DFT results

According to r2SCAN+rVV10, orthorhombic Zn2(PO4)(OH) (space group Pnnm, #58) has a unit cell volume (Z = 4) of 393.5 Å³.
According to r²SCAN, tetragonal intermetallic MoRu4Al3 (space group I4/mmm, #139) has a unit cell volume (16 atoms) of 218.2 Å³ and a volume per atom of 13.64 Å³.